When Re3CoOs (Ama2, orthorhombic) is calculated with r²SCAN, the energy of formation is -0.01 eV per atom.
When Ca2Ag3 (P-3m1, trigonal) is calculated with PBEsol, the energy of formation is -0.13 eV per atom.
When AlRuVO5 (Cc, monoclinic) is calculated with r2SCAN+U, the energy of formation is -2.30 eV per atom.
We ran r²SCAN on YBO2Te (Cmc2_1, orthorhombic) and found that its energy of formation is -2.55 eV per atom.
We ran r²SCAN on VCrRu (P3m1) and found that its energy of formation is -0.15 eV per atom.
When Ni2Cu3Al2 (C2/m) is calculated with PBEsol, the energy of formation is -0.32 eV per atom.
We ran BEEF-vdW on ordered Sn0.4Si0.2Ge0.4 (R3m, rhombohedral) and found that its energy of formation is 0.09 eV per atom.
When Co6CuGa5 (Immm) is calculated with r²SCAN, the energy of formation is -0.12 eV per atom.